Computed values

PBEsol predicts that Rh1 Ru1 Ti1 Zn1 (F-43m) has a unit cell volume of 218.1 Å³ and a number of formula units Z of 4. r²SCAN+D4 gives C15 NbCr2 (Fd-3m) a unit cell volume of 328.6 Å³, a number of atoms in the cell of 24 and a volume per atom of 13.69 Å³. PBEsol predicts that rhombohedral antimony (R-3m) has a unit cell volume (hexagonal axes) of 179.2 Å³ and a number of atoms in the cell of 6. r²SCAN+rVV10 gives KAgBr4 (C2/c) a unit cell volume (Z = 4) of 737.3 Å³ and a volume per atom of 30.72 Å³. vdW-DF3-opt1 gives Au1 Pd2 Zn1 (Cmmm) a unit cell volume (Z = 2) of 119.1 Å³ and a volume per atom of 14.89 Å³. PET-OMat-S (machine-learned potential) gives Sb1 Ti2 (Pnma) a unit cell volume (12 atoms) of 227.5 Å³ and a volume per atom of 18.96 Å³. r2SCAN gives TaRuSb (F-43m) a unit cell volume (12 atoms) of 233.0 Å³. r2SCAN predicts that Mn2Si (Immm) has a unit cell volume (6 atoms) of 76.14 Å³.